compound & symmetry & case & method & remark & result \\
\hline
Ga$_4$AsP$_3$ & No. 215 & substitutional silicon on the gallium site & HSE06 & - & transition level above valence band (+1/0) 1.91 eV; transition level below conduction band (+1/0) 0.03 eV \\
Ir$_2$Rh$_3$Y$_2$B$_4$ & No. 69 & - & r2SCAN & - & states at the Fermi level 0.29 per eV per atom \\
Co$_3$Ta & No. 194 & - & r2SCAN & - & energy above competing phases 25 meV/atom; states at Fermi level 0.60 per eV per atom \\
Fm-3m SrSe(100) on Fm-3m SrO(100) & - & - & r2SCAN+rVV10 & - & work of separation 0.455 J/m²; shortest distance across 2.53 Å; interface dipole 0.986 eV \\
ScGdO$_2$ & No. 166 & same cell size and shape as LuScO$_2$ & PBEsol+SOC & - & calculated band gap 0.0 eV \\
CdPb$_2$S$_3$(001) slab & No. 71 & d$_{slab}$ = 12.1 Å & LDA & - & surface electron affinity 3.6 eV \\
CsGaCr2O8 & P-3m1 & - & r2SCAN & - & calculated least direct gap 2.85 eV \\
RuZn$_6$Hg$_{10}$LiO$_{18}$ & No. 1 & - & r2SCAN & the magnetic order is undecided & magnetic moment 0.1 μB per atom \\
CuPtY & No. 63 & - & r2SCAN & - & bulk modulus 122 GPa \\
HfZnN$_2$ & No. 156 & substitutional carbon on the nitrogen site (6-fold site), on 1 of 18 sublattice sites & PET-OMat-S+D3(BJ) (machine-learned potential) & - & substitution energy 2.8 eV \\
PdSO$_4$ & No. 84 & - & r2SCAN & - & rms displacement along one axis at 298 K (Pd) 0.091 Å; rms displacement along one axis at 298 K (S) 0.090 Å; rms displacement along one axis at 298 K (O) 0.110 Å \\
AuLaSrSTe$_2$ & No. 63 & biaxially strained by +1.6% in the (001) plane & PBEsol & - & lowest optical phonon at the zone centre (negative if imaginary) 19.36 cm⁻¹ \\
vacancy-ordered double perovskite Rb2TeBr6 & Fm-3m & - & r2SCAN+rVV10 & - & field gradient Vzz (Rb) 0.00 ×10²¹ V/m²; field gradient Vzz (Te) 0.00 ×10²¹ V/m²; field gradient Vzz (Br) 35.9 ×10²¹ V/m²; field gradient's asymmetry (Br) 0.00; quadrupole coupling size (Br) 268 MHz; highest NQR line (Br) 134 MHz \\
orthorhombic Sb$_2$S$_3$(101) slab & - & - & r2SCAN+rVV10 & - & surface energy 0.3 J/m² \\
CuSO$_4$ & No. 11 & 300 K & r2SCAN+rVV10 & - & cubic forces at classical thermal displacements percent of harmonic 15; four phonon percent of heat carrying phonons scattering 19; tunnelling percent of conductivity 14 \\
Ga$_2$CoY$_2$ & No. 12 & - & r2SCAN & - & nearest neighbours (Co–Ga) 2.43 Å; nearest neighbours (Y–Ga) 2.97 Å \\
MoTiN$_2$(101) slab & No. 25 & - & RPBE & - & adsorption energy of CO by RPBE -2.11 eV \\
Ni$_4$Fe$_3$Ge & No. 123 & under 8 GPa & HSE06 & doubtful: the cell isn't fully relaxed & magnetic moment 1.6 μB per atom \\
Cs2NaTbCl6 & Fm-3m & electrons & HSE06 & - & highest power factor over relaxation time (300 K) 17 ×10¹⁰ W/(m K² s); highest power factor over relaxation time (600 K) 36 ×10¹⁰ W/(m K² s); highest power factor over relaxation time (900 K) 45 ×10¹⁰ W/(m K² s) \\
Sr3Mn2O7 & I4/mmm & neutral Sr vacancy (12-fold site), 48-atom cell & PBEsol+DMFT & not the ground state & largest lasting moment of a d shell in the paramagnet 2.688 μB; largest instantaneous moment of a d shell 2.969 μB \\
LiGe(118) slab & No. 141 & - & r2SCAN & - & work function 3.8 eV \\
PdSrP & No. 109 & - & r2SCAN & - & formation energy -1.1 eV per atom \\
Cu$_2$CaBS$_4$ & No. 121 & - & r2SCAN & - & bulk modulus 81 GPa \\
CuPt$_4$La & No. 187 & - & r2SCAN & - & quadrupole coupling size (Cu) 30.2 MHz; highest NQR line (Cu) 15.1 MHz \\
MoTi$_2$C$_2$ & No. 12 & - & r2SCAN & - & elastic constant (C44) 83.8 GPa; elastic constant (C55) 89.7 GPa; elastic constant (C66) 105 GPa; elastic constant (C15) 75.9 GPa; elastic constant (C25) 47.0 GPa; elastic constant (C35) -3.6 GPa \\
CuCo$_2$Ge$_2$ & No. 51 & double counting: fixed, kelvin: 600 & r2SCAN+DMFT at 600 K with a fixed double counting & - & magnetic ions' share of the states at the poorer edge of the gap by DMFT, taken as 0 if there is no gap or a wide band sets it 0.00 % \\
Fm-3m NbN(100) on Pnma GeS(100) & - & - & r2SCAN+rVV10 with HSE06 band edges & this method failed a lab check: a barrier's change between two metals on one substrate & electron barrier 0.185 eV; hole barrier 1.50 eV \\
AuCa$_2$N & No. 63 & - & HSE06+SOC & - & undoped Seebeck coefficient (c, 300 K) -40 μV/K \\
Sr3H5Cl & Cmcm & - & r2SCAN & - & mean Bader charge (Sr) 1.51 e; mean Bader charge (H) -0.74 e; mean Bader charge (Cl) -0.86 e \\
Cu$_2$Te$_2$Se & No. 2 & - & r2SCAN & - & states at Fermi level with spin-orbit coupling 0.23 per eV per atom \\
AgTlKBr$_6$ & No. 5 & - & r2SCAN+rVV10 shifted to the HSE06 gap & - & refractive index at long wavelengths 2.17; electronic permittivity 4.69; refractive index at 589 nm 2.35; birefringence at long wavelengths 0.380; birefringence at 589 nm 0.742; onset of direct absorption at 1 per μm 1.30 eV \\
Mg6Ga5Sn & Cmmm & - & r2SCAN & - & electrons per atom (filled shells, Ga 4s) 1.5; band centre from the Fermi level (filled shells, Ga 4s) -6.00 eV; electrons per atom (filled shells, Ga 4p) 2.8; band centre from the Fermi level (filled shells, Ga 4p) -3.12 eV; electrons per atom (filled shells, Sn 5s) 1.6; band centre from the Fermi level (filled shells, Sn 5s) -7.38 eV \\